Simulation summary

Q: What does r²SCAN give for CsY2BiO6 (R-3, No. 148)?
A: The total magnetic moment per formula unit is 0.00 μB.

Q: What does r²SCAN give for Zr6Ni7Al16 (Fm-3m)?
A: The total magnetic moment per formula unit is 0.00 μB.

Task: estimate the r2SCANh result for Ra2YNbO6 (Fm-3m, No. 225).
Answer: total magnetic moment per formula unit 0.00 μB

Q: What does r²SCAN give for Sr2CrO2Cl2 (I4/mmm, No. 139) (remark: not the ground state)?
A: The total magnetic moment per formula unit is 4.00 μB.

Task: estimate the r²SCAN result for rock-salt SrSe (Fm-3m).
Answer: total magnetic moment per formula unit 0.00 μB

Task: estimate the r²SCAN result for Ni3Rh (P63/mmc).
Answer: total magnetic moment per formula unit 3.42 μB

Task: estimate the r²SCAN result for Ta4N (P21/c).
Answer: total magnetic moment per formula unit 0.00 μB

Task: estimate the r²SCAN result for Be2ScF7 (C2, No. 5).
Answer: total magnetic moment per formula unit 0.00 μB

Task: estimate the r2SCAN+U result for K6AlVO6 (Cm, No. 8) (remark: the magnetic order is undecided).
Answer: total magnetic moment per formula unit 2.00 μB

Task: estimate the r²SCAN result for Sr2IrAl (Amm2, No. 38).
Answer: total magnetic moment per formula unit 0.00 μB

Task: estimate the r2SCAN+U+rVV10 result for MoN2F4 (P-1, No. 2).
Answer: total magnetic moment per formula unit 0.00 μB

Task: estimate the HSE06 result for CaCrO3 (Pnma).
Answer: total magnetic moment per formula unit 0.00 μB